First-principles data

## CoGe(BO3)2 [R-3], double counting: following, kelvin: 600
PBEsol+DMFT at 600 K results
smaller of the magnetic-ion shares of the valence and conduction band edge states in DMFT, taken as 0 when no gap exists or a wide band sets it: 6 %
mean long-time local moment on cobalt in dynamical mean-field theory: 2.9 Bohr magnetons

## KCo2In9 [P6/mmm], double counting: fixed, kelvin: 600
PBEsol+DMFT at 600 K with a fixed double counting results
smaller of the magnetic-ion shares of the valence and conduction band edge states in DMFT, taken as 0 when no gap exists or a wide band sets it: 0.0 %